Calculations on CuRh2Ni (Pmm2) with r2SCAN meta-GGA yield a saturation magnetization of 0.51 T and a spin polarization P at the Fermi energy of -5 %.
Calculations on ZrCl (P-3m1) with r²SCAN+rVV10 yield a saturation magnetization of 0.038 T and a spin polarization P at the Fermi energy of 39 %.
Calculations on Ir9Ru2Ni (P4/mmm) with r2SCAN meta-GGA yield a saturation magnetization of 0.044 T and a spin polarization P at the Fermi energy of 10 %.
With r2SCAN meta-GGA, we obtain for PbEuCu2F8 (I422) a saturation magnetization of 0.34 T and a spin polarization P at the Fermi energy of 100 %.
With r2SCAN meta-GGA, we obtain for NpCuLi2Se4 (P2/m) a saturation magnetization of 0.14 T and a spin polarization P at the Fermi energy of 61 %.
Calculations on HgTaSe2 (P-6m2) with r²SCAN+rVV10 yield a saturation magnetization of 0.087 T and a spin polarization P at the Fermi energy of -28 %.
Calculations on KSrUBr6 (P-31c) with r²SCAN+U yield a saturation magnetization of 0.097 T.
Calculations on V3Fe2N (P4132) with r2SCAN meta-GGA yield a saturation magnetization of 0.83 T and a spin polarization P at the Fermi energy of 18 %.
With r2SCAN meta-GGA, we obtain for ScBaO3 (Pm-3m) a saturation magnetization of 0.16 T and a spin polarization P at the Fermi energy of -100 %.
Calculations on In2Ba8Si (C2/m) with r2SCAN meta-GGA yield a saturation magnetization of 0.047 T and a spin polarization P at the Fermi energy of 83 %.
Calculations on GdRbCs2F6 (Fm-3m) with r2SCAN meta-GGA yield a saturation magnetization of 0.35 T.
Calculations on Ni3Rh4Ir2 (C2/m) with r2SCAN meta-GGA yield a saturation magnetization of 0.40 T and a spin polarization P at the Fermi energy of -15 %.
Calculations on V2CaO4 (P1) with r²SCAN+U yield a saturation magnetization of 0.37 T.
Calculations on NaCeF4 (I41/amd) with r²SCAN+U yield a saturation magnetization of 0.13 T.
With r2SCAN meta-GGA, we obtain for InCuTi4C2 (P-6m2) a saturation magnetization of 0.078 T and a spin polarization P at the Fermi energy of -8 %.
With r2SCAN meta-GGA, we obtain for Cu2Ba2O5 (Pbam) a saturation magnetization of 0.027 T and a spin polarization P at the Fermi energy of -59 %.
Calculations on MgV2O2F6 (C2) with r²SCAN+U yield a saturation magnetization of 0.17 T.
Calculations on Pu3TlCs2O12 (C2/m) with r²SCAN+U yield a saturation magnetization of 0.18 T.
With r2SCAN meta-GGA, we obtain for PtMgBa2O6 (Fm-3m) a saturation magnetization of 0.18 T and a spin polarization P at the Fermi energy of -100 %.
With r2SCAN meta-GGA, we obtain for In2PdLa6 (P-62m) a saturation magnetization of 0.049 T and a spin polarization P at the Fermi energy of 27 %.
Calculations on Co5HfB2 (Immm) with r2SCAN meta-GGA yield a saturation magnetization of 0.83 T and a spin polarization P at the Fermi energy of -42 %.
Calculations on Rh2FeGa (Fm-3m) with r2SCAN meta-GGA yield a saturation magnetization of 0.97 T and a spin polarization P at the Fermi energy of -76 %.
With r²SCAN+rVV10, we obtain for K4O2Br3 (C2/c) a saturation magnetization of 0.044 T.
With r2SCAN meta-GGA, we obtain for RhZnSr2O5 (Cmc21) a saturation magnetization of 0.099 T.
With r²SCAN+U+rVV10, we obtain for TiIn2Cl5 (Cm) a saturation magnetization of 0.047 T.
With r2SCAN meta-GGA, we obtain for ZrCo5Ga7 (Imm2) a saturation magnetization of 0.43 T and a spin polarization P at the Fermi energy of -29 %.
Calculations on Ti2KBr6 (C2/m) with r²SCAN+U+rVV10 yield a saturation magnetization of 0.12 T.
Calculations on Zn3Cu2Ni (P4/mmm) with r2SCAN meta-GGA yield a saturation magnetization of 0.019 T and a spin polarization P at the Fermi energy of 5 %.
With r2SCAN meta-GGA, we obtain for double perovskite IrLuBa2O6 a saturation magnetization of 0.16 T and a spin polarization P at the Fermi energy of -100 %.
With r2SCAN meta-GGA, we obtain for ReEuBa2O6 (I4/m) a saturation magnetization of 0.61 T and a spin polarization P at the Fermi energy of 100 %.
With r²SCAN+U, we obtain for WP3O9 (Cc) a saturation magnetization of 0.20 T.
With r2SCAN meta-GGA, we obtain for IrFeBiO6 (P-31c) a saturation magnetization of 0.11 T and a spin polarization P at the Fermi energy of -96 %.